First-principles data

PET-OMAD-S (machine-learned potential) run on KGa6 (Pm-3m) finished: unit cell volume (Z = 1) = 213.7 Å³
r2SCAN+U run on NaLiFe2Si4O12 (C2) finished: volume of the conventional unit cell = 425.2 Å³, number of formula units Z = 2, volume per atom = 10.63 Å³
r2SCAN+rVV10 run on CsZnCrTe3 (P21/m) finished: conventional cell volume = 390.8 Å³, number of atoms in the cell = 12
HSE06 run on BaPdCdGa (R3m) finished: unit cell volume (hexagonal axes) = 322.9 Å³, number of atoms in the cell = 12, volume per atom = 26.91 Å³